DFT (r2SCAN) run on Ca3Cu2Al7 (space group R-3m) finished: copper 3d occupation number per atom = 9.7, normalized first moment of the occupied Cu 3d projected density of states about E_F = -3.66 eV, aluminum 3p occupation number per atom = 2.6, normalized first moment of the occupied Al 3p projected density of states about E_F = -2.98 eV
r2SCAN shifted to the HSE06 gap run on Na3Li5Cl8 (space group R-3m) finished: long-wavelength limit of the optical refractive index n_∞ = 1.66, electronic part of the relative permittivity (ε_el) = 2.75, RI at 589 nm = 1.68, long-wavelength birefringence = 0.001, birefringence at a wavelength of 589 nm = 0.001, Abbe coefficient = 51
HSE06 + SOC run on Bi2Te3 (space group Fmm2) finished: thermoelectric power of the undoped crystal parallel to the a axis at 300 K = -155 uV/K, thermoelectric power of the undoped crystal parallel to the a axis at 600 K = -98 uV/K, thermoelectric power of the undoped crystal parallel to the a axis at 900 K = -78 uV/K, intrinsic Seebeck coefficient along the b axis at 300 K = 453 uV/K, intrinsic Seebeck coefficient along the b axis at 600 K = 353 uV/K, intrinsic Seebeck coefficient along the b axis at 900 K = 274 uV/K
DFT (r2SCAN) run on La2NiGa10 (space group I4/mmm) finished: bare conduction-electron plasma energy E_p = 3.45 eV, minimum unscreened plasma energy over polarizations = 2.05 eV, position of the lowest plasmon resonance = 14.32 eV, Q_LSP (−ε′/ε″) at 633 nm = 0.08, solar absorptance of an opaque sample = 37 %, visible light transmittance of a 10 nm film = 15 %
DFT (r2SCAN) run on MnRh4Zn3 (space group Pmmm) finished: μ_0M = 0.44 T, P(E_F) = 31 %
r2SCAN+rVV10 run on Cd3Se2S (space group Cc) finished: average Bader volume of Cd = 21.6 Å^3, average Bader volume of Se = 34.2 Å^3, average Bader volume of S = 30.0 Å^3
DFT (r2SCAN) run on Ta2Pd9Al (space group P4/mmm) finished: CIELAB lightness L* = 83, color coordinate a* = -2, CIE 1976 b* coordinate = 1, CIELAB chroma C* = 3
r2SCAN+U run on Ni2P5O15 (space group P2/c) finished: average Bader volume of Ni = 8.6 Å^3, average Bader volume of P = 2.8 Å^3, average Bader volume of O = 15.4 Å^3